Calculated properties

Task: estimate the DFT (r2SCAN) result for IrZn13 (space group C2/m).
Answer: ΔE$_{hull}$ 0.0 meV atom⁻¹, E$_{coh}$ 2.00 eV/atom, Fermi-level density of states 0.20 per eV per atom, unenhanced Sommerfeld coefficient γ 6.6 mJ/(mol K²), ρ$_{calc}$ 8.63 g cm⁻³ and ΔH$_{f}$ (incl. SOC) -0.120 eV/atom

Q: What does PBEsol+DMFT give for a (010)-oriented Y$_{2}$FeC$_{2}$ surface (space group C2/m, monoclinic) (thickness t = 10.0 Å)?
A: The Sommerfeld coefficient γ is 34.115 mJ/(mol K²).